At the r²SCAN with HSE06's shift level, amorphous As33Se67 (remark: a learned potential made the glass) shows a RI at 1550 nm of 2.791.

At the r²SCAN with HSE06's shift level, amorphous As14Ge14Se58Te14 (remark: a learned potential made the glass) shows a RI at 1550 nm of 2.775.

At the r²SCAN with HSE06's shift level, amorphous As45S34Se21 (remark: a learned potential made the glass) shows a RI at 1550 nm of 2.655.

At the r²SCAN with HSE06's shift level, amorphous Ge19S14Se45Si22 (remark: a learned potential made the glass) shows a RI at 1550 nm of 2.449.

According to r²SCAN with HSE06's shift, amorphous As32S63Se5 (remark: a learned potential made the glass) has a RI at 1550 nm of 2.418.

According to r²SCAN with HSE06's shift, amorphous Ge24Sb36Te40 (remark: a learned potential made the glass) has a RI at 1550 nm of 5.398.

At the r²SCAN with HSE06's shift level, amorphous As11Ge26Sb33Te30 (remark: a learned potential made the glass) shows a RI at 1550 nm of 5.443.

At the r²SCAN with HSE06's shift level, amorphous S15Sb58Se27 (remark: a learned potential made the glass) shows a RI at 1550 nm of 4.399.